| Crystal | Space group | Theory | Result |
|---|---|---|---|
| NiAuIn2 | Imm2, no. 44 | r²SCAN | interband ε2 (3 eV) 14; interband ε2 (5 eV) 5.6 |
| ZrAl2Si | I-4m2, no. 119 | r²SCAN | interband ε2 (3 eV) 37; interband ε2 (5 eV) 13 |
| Sc5Ti | Cmmm, no. 65 | r²SCAN | interband ε2 (3 eV) 12; interband ε2 (5 eV) 3.9 |
| Ti4CN3 | P2/c, no. 13 | r²SCAN | interband ε2 (3 eV) 6.2; interband ε2 (5 eV) 9.4 |
| La3Pd20Si6 | Fm-3m | r²SCAN | interband ε2 (0.5 eV) 66; interband ε2 (0.75 eV) 33; interband ε2 (1 eV) 25; interband ε2 (1.25 eV) 29; interband ε2 (1.5 eV) 24; interband ε2 (2 eV) 16 |
| YRh2P | Cmcm, no. 63 | r²SCAN | interband ε2 (0.5 eV) 41; interband ε2 (0.75 eV) 38; interband ε2 (1 eV) 35; interband ε2 (1.25 eV) 25; interband ε2 (1.5 eV) 27; interband ε2 (2 eV) 19 |
| NbFeRhPt | Pmmm, no. 47 | r²SCAN | interband ε2 (3 eV) 28; interband ε2 (5 eV) 8.5 |
| ScNbPt6 | P4/mmm, no. 123 | r²SCAN | interband ε2 (3 eV) 29; interband ε2 (5 eV) 7.8 |
| Ba3Mg2Zn4 | C2/m, no. 12 | r²SCAN | interband ε2 (3 eV) 5.1; interband ε2 (5 eV) 3.4 |
| MgZr2Ni2 | P4/mbm, no. 127 | r²SCAN | interband ε2 (0.5 eV) 84; interband ε2 (0.75 eV) 59; interband ε2 (1 eV) 35; interband ε2 (1.25 eV) 33; interband ε2 (1.5 eV) 23; interband ε2 (2 eV) 20 |
| Ca2CuZn3 | Fmmm, no. 69 | r²SCAN | interband ε2 (3 eV) 4.0; interband ε2 (5 eV) 4.4 |
| Ni2Cu5Zn5 | C2/m, no. 12 | r²SCAN | interband ε2 (0.5 eV) 73; interband ε2 (0.75 eV) 36; interband ε2 (1 eV) 24; interband ε2 (1.25 eV) 17; interband ε2 (1.5 eV) 16; interband ε2 (2 eV) 15 |
| La2NiGa7 | P-4m2, no. 115 | r²SCAN | interband ε2 (0.5 eV) 69; interband ε2 (0.75 eV) 59; interband ε2 (1 eV) 42; interband ε2 (1.25 eV) 36; interband ε2 (1.5 eV) 39; interband ε2 (2 eV) 26 |
| YAu | Pnma, no. 62 | r²SCAN | interband ε2 (0.5 eV) 68; interband ε2 (0.75 eV) 44; interband ε2 (1 eV) 34; interband ε2 (1.25 eV) 26; interband ε2 (1.5 eV) 20; interband ε2 (2 eV) 13 |
| Au3SiBi | Pmn2_1, no. 31 | r²SCAN | interband ε2 (0.5 eV) 50; interband ε2 (0.75 eV) 50; interband ε2 (1 eV) 46; interband ε2 (1.25 eV) 45; interband ε2 (1.5 eV) 35; interband ε2 (2 eV) 27 |
| Y2RuRh | P4/mmm, no. 123 | r²SCAN | interband ε2 (0.5 eV) 45; interband ε2 (0.75 eV) 36; interband ε2 (1 eV) 26; interband ε2 (1.25 eV) 16; interband ε2 (1.5 eV) 13; interband ε2 (2 eV) 10 |